{"formula": "Nb3Mo", "sg": "Fm-3m", "xc": "r²SCAN+SOC", "N(E) within ~0.2 eV of EF [states/eV per atom]": 1.073, "average band velocity magnitude at EF [10⁵ m/s]": 5.839}
{"formula": "ordered Ga0.25Al0.75", "sg": "P63/mmc, No. 194", "xc": "r²SCAN", "total magnetic moment per atom [μB per atom]": 0.00}
{"formula": "Mg2Ag7ZnSb2", "sg": "Cmmm, No. 65", "xc": "r²SCAN", "450 nm reflectance [%]": 52, "550 nm reflectance [%]": 57, "633 nm reflectance [%]": 62, "650 nm reflectance [%]": 63}
{"formula": "Li5CrCl8", "sg": "Cmmm", "xc": "r²SCAN+U and HSE06", "high-frequency dielectric constant": 2.98, "ionic contribution to the dielectric constant": 5.22, "index of refraction (n)": 1.73, "Δn": 0.039, "below-gap reflectance": 0.071, "electronic polarizability [Å³ per formula unit]": 25.2}
{"formula": "K2GaAsI6", "sg": "R3", "xc": "r²SCAN+rVV10", "shortest As–I distance [Å]": 2.84, "shortest Ga–I distance [Å]": 2.98, "shortest K–I distance [Å]": 3.54}
{"formula": "SrCu4Al4", "sg": "I4/m, No. 87", "xc": "r²SCAN", "Re(ε) at 633 nm": -2.7, "Im(ε) at 633 nm": 29}
{"formula": "Hg2Zn3SSe4", "sg": "R3m", "xc": "PET-OMAD-S (machine-learned potential)", "shear modulus (VRH average) [GPa]": 20.15, "VRH Young's modulus [GPa]": 54.16, "single-crystal elastic constant C11 [GPa]": 87.94, "single-crystal elastic constant C12 [GPa]": 41.77, "single-crystal elastic constant C13 [GPa]": 39.26, "single-crystal elastic constant C33 [GPa]": 105.7}
{"formula": "Sc4CSe3", "sg": "Cmmm, No. 65", "xc": "PET-MAD-S 1.6 (machine-learned potential)", "average volume per atom [Å3/atom]": 18.5}
{"formula": "C18H20MnN4O8", "sg": "P-1, No. 2", "xc": "r²SCAN+rVV10", "phonon contribution to the Helmholtz free energy (T = 50 K) [meV atom⁻¹]": 204, "phonon contribution to the Helmholtz free energy (T = 100 K) [meV atom⁻¹]": 202, "phonon contribution to the Helmholtz free energy (T = 200 K) [meV atom⁻¹]": 196, "phonon contribution to the Helmholtz free energy (T = 298 K) [meV atom⁻¹]": 187, "phonon contribution to the Helmholtz free energy (T = 600 K) [meV atom⁻¹]": 137, "phonon contribution to the Helmholtz free energy (T = 1000 K) [meV atom⁻¹]": 34}
{"formula": "Pd3Bi2Se2", "sg": "C2/m", "xc": "HSE06 + spin-orbit coupling", "equilibrium electron-hole pair density of the undoped crystal at 300 K [per cm³]": 1.4e+21, "equilibrium electron-hole pair density of the undoped crystal at 600 K [per cm³]": 1.5e+21, "equilibrium electron-hole pair density of the undoped crystal at 900 K [per cm³]": 1.5e+21}
{"formula": "Ca2Pt3O8", "sg": "R-3m", "xc": "r²SCAN", "pressure coefficient of the highest-frequency mode [cm-1/GPa]": 5.1, "Grüneisen parameter of the highest-frequency mode": 1.07, "lowest Grüneisen parameter among modes from 50 cm-1 upward": -0.4, "bulk modulus (K) [GPa]": 130}
{"formula": "PbCdCoO4", "sg": "Imma", "xc": "r²SCAN+U", "magnitude of ms(Co) with SOC [μB]": 2.63}
{"formula": "Sc2RhGe2", "sg": "P4/mbm, No. 127", "xc": "r²SCAN", "theoretical energy gap [eV]": 0.00}
{"formula": "Hf2Ru3Sn", "sg": "P4/mmm", "xc": "r²SCAN", "Bader partial charge averaged over Hf sites [e]": 1.63, "Bader partial charge averaged over Ru sites [e]": -1.25, "Bader partial charge averaged over Sn sites [e]": 0.50}
{"formula": "Cu2BeSnS4", "sg": "I-42m, No. 121", "case": "substitutional N on the S site", "xc": "r²SCAN with HSE06 band edges", "unpaired-electron count n_unp at a net charge of 0": 1, "unpaired-electron count n_unp at a net charge of -1": 0.00}
{"formula": "GdTaO4", "sg": "I41/a, No. 88", "xc": "r²SCAN", "remark": "elastically unstable", "elastic tensor component C11 [GPa]": 241, "elastic tensor component C12 [GPa]": 138, "elastic tensor component C13 [GPa]": 71.4, "elastic tensor component C33 [GPa]": 205, "elastic tensor component C44 [GPa]": 32.8, "elastic tensor component C66 [GPa]": -9.5}
{"formula": "MgPdCuAu", "sg": "Pmmm, No. 47", "xc": "r²SCAN", "unscreened free-electron (Drude) plasma energy [eV]": 5.82, "lowest bare plasma energy over all polarisations [eV]": 4.73, "plasmonic figure of merit −ε′/ε″ at 633 nm": 0.90, "fraction of incident sunlight absorbed by an opaque specimen [%]": 32, "VLT (10 nm film) [%]": 32, "hyperbolic spectral bandwidth Δ(ħω) [eV]": 0.00}
{"formula": "LiCrHfSe4", "sg": "P2/m, No. 10", "xc": "r²SCAN", "formation enthalpy [eV/atom]": -1.30}
{"formula": "Li2MgSiS2Te2", "sg": "C2, No. 5", "xc": "PBEsol", "average volume per atom [Å3/atom]": 24.2}
{"formula": "Li2PmCoH8", "sg": "P-3m1, No. 164", "xc": "r²SCAN", "remark": "4f levels left out", "energy above the convex hull [meV atom⁻¹]": 0.0, "ρ_calc [g/cm3]": 3.87}
{"formula": "PdPtSb", "sg": "P4/nmm, No. 129", "xc": "r²SCAN", "ωp [eV]": 4.91, "rms band velocity at the Fermi level [×10⁵ m/s]": 4.97, "ρλ [×10⁻¹⁶ Ω m²]": 10.9, "minimum plasma frequency [eV]": 4.90, "largest intraband plasma frequency [eV]": 4.93, "figure of merit ρλ along the optimal transport axis [×10⁻¹⁶ Ω m²]": 10.0}
{"formula": "(10-10) ScAgGe surface", "sg": "P-62m, No. 189", "case": "film 13.8 angstroms in thickness", "xc": "r²SCAN", "average nearest-neighbor distance [Å]": 2.689, "film thickness measured between the outermost atomic centers [Å]": 12.20, "shortest interatomic contact [Å]": 2.597}
{"formula": "Y12Ni5Bi", "sg": "Immm, No. 71", "xc": "r²SCAN", "saturation magnetisation μ_0M_s [T]": 0.013, "degree of spin polarisation at the Fermi energy [%]": 3}
{"formula": "Sr2GdOsO6", "sg": "C2/m, No. 12", "xc": "r²SCAN", "electron DOS mass mde [m₀]": 1.8, "NC (300 K) [per cm³]": 6.1e+19, "energy offset of the next same-spin conduction band [eV]": 0.43, "mh [m₀]": 3.1, "mdh* [m₀]": 4.7, "NV (300 K) [per cm³]": 2.5e+20}
{"formula": "Sr2Mg2Zn", "sg": "C2/c, No. 15", "xc": "r²SCAN", "elastic tensor component C11 [GPa]": 37.1, "elastic tensor component C12 [GPa]": 19.6, "elastic tensor component C13 [GPa]": 17.7, "elastic tensor component C22 [GPa]": 38.4, "elastic tensor component C23 [GPa]": 18.2, "elastic tensor component C33 [GPa]": 41.8}
{"formula": "Rb2NaHgCl5", "sg": "Cmc21, No. 36", "xc": "r²SCAN+rVV10", "average volume per atom [Å3/atom]": 28.5}
{"formula": "ScFe4Ga", "sg": "F-43m, No. 216", "xc": "r²SCAN", "B0 [GPa]": 96}
{"formula": "Cd3Hg3S4Se2", "sg": "P3m1, No. 156", "xc": "PBEsol", "minimum optical phonon frequency ω_min at the Γ point (imaginary modes negative) [cm^-1]": 18.45}
{"formula": "InAsTe3", "sg": "P21/m, No. 11", "case": "for T = 300 K", "xc": "r²SCAN+rVV10", "cubic force at classical thermal amplitudes (% of harmonic)": 23, "percentage of the inverse lifetime of heat-carrying phonons due to four-phonon collisions": 7, "coherence contribution to lattice thermal conductivity in percent": 18}
{"formula": "KMnHfS3", "sg": "Cmcm", "xc": "r²SCAN", "saturation magnetisation μ_0M_s [T]": 0.35, "degree of spin polarisation at the Fermi energy [%]": -100}
{"formula": "La3MoAs5", "sg": "P4/nmm", "xc": "r²SCAN+rVV10", "formation enthalpy [eV/atom]": -1.16}
{"formula": "InSb3Te6", "sg": "R3m, No. 160", "xc": "HSE06+D3", "total magnetic moment per atom [μB per atom]": 0.00}